K4Se3S in P3m1, trigonal by DFT (PBEsol) -> conventional cell volume (8 atoms) 255.4 Å³, volume per atom 31.92 Å³
MoIrSi in F-43m, cubic by MACE-MPA-0 (machine-learned potential) -> volume of the conventional unit cell 201.6 Å³, number of atoms in the cell 12